Within DFT (r2SCAN), MgPd5S (P4/mmm) is found to have a shear modulus of 49.5 GPa, a Young's modulus of 134 GPa, a Poisson ratio of 0.35, a density of 9.16 g/cm³, a hydrostatic bulk modulus of 149 GPa and a universal anisotropy index of 0.46.
ScTa2NbC4 (P2/m) was studied in DFT (r2SCAN), where its shear modulus equals 215 GPa, its Young's modulus equals 516 GPa, its Poisson ratio equals 0.20, its density equals 10 g/cm³, its hydrostatic bulk modulus equals 287 GPa and its universal anisotropy index equals 0.08.
Hf2Ni2Sn (P4/mbm) was studied in DFT (r2SCAN), where its shear modulus equals 74.3 GPa, its Young's modulus equals 192 GPa, its Poisson ratio equals 0.29, its density equals 11.8 g/cm³, its hydrostatic bulk modulus equals 154 GPa and its universal anisotropy index equals 0.23.
HfNi3 (P6_3/mmc) was studied in DFT (r2SCAN), where its shear modulus equals 86 GPa and its Young's modulus equals 226 GPa.
Ba3LaB24 (P4/mmm) was studied in DFT (r2SCAN), where its shear modulus equals 141 GPa, its Young's modulus equals 326 GPa, its Poisson ratio equals 0.16, its density equals 4.43 g/cm³, its hydrostatic bulk modulus equals 159 GPa and its universal anisotropy index equals 0.41.
Within r²SCAN+rVV10, Ba2Zn2As3 (C2/m) is found to have a shear modulus of 33.5 GPa, a Young's modulus of 82.5 GPa, a Poisson ratio of 0.23, a density of 5.71 g/cm³, a hydrostatic bulk modulus of 50.8 GPa and a universal anisotropy index of 0.23.
Within DFT (r2SCAN), TbNiZn (P-62m) is found to have a shear modulus of 32.6 GPa, a Young's modulus of 87.7 GPa, a Poisson ratio of 0.35, a density of 8.93 g/cm³, a hydrostatic bulk modulus of 94.9 GPa and a universal anisotropy index of 0.26.
Within DFT (r2SCAN), Zr12TiIn3 (P4/mmm) is found to have a shear modulus of 49.4 GPa, a Young's modulus of 127 GPa, a Poisson ratio of 0.29, a density of 6.94 g/cm³, a hydrostatic bulk modulus of 98.6 GPa and a universal anisotropy index of 0.92.
When CuHgSeCl (orthorhombic) is measured, the density is 6.67 g/cm³ (X-ray density from lattice parameters, X-ray diffraction). CuHgSeCl (Pbam) was studied in DFT (r2SCAN), where its shear modulus equals 12.1 GPa, its Young's modulus equals 32.5 GPa, its Poisson ratio equals 0.35, its density equals 6.54 g/cm³, its hydrostatic bulk modulus equals 34.6 GPa and its universal anisotropy index equals 0.37.
Within r²SCAN+U, YCu3Ni4O12 (Im-3) is found to have a shear modulus of 95.8 GPa, a Young's modulus of 249 GPa, a Poisson ratio of 0.30, a density of 6.32 g/cm³, a hydrostatic bulk modulus of 209 GPa and a universal anisotropy index of 0.00.
Within DFT (r2SCAN), thiospinel CoRh2S4 (Fd-3m) is found to have a shear modulus of 51.7 GPa, a Young's modulus of 133 GPa, a Poisson ratio of 0.29, a density of 5.51 g/cm³, a hydrostatic bulk modulus of 106 GPa and a universal anisotropy index of 0.00.
Sc2Ti2O7 (C2/m) was studied in DFT (r2SCAN), where its shear modulus equals 51.6 GPa, its Young's modulus equals 139 GPa, its Poisson ratio equals 0.34, its density equals 3.43 g/cm³, its hydrostatic bulk modulus equals 143 GPa and its universal anisotropy index equals 0.70.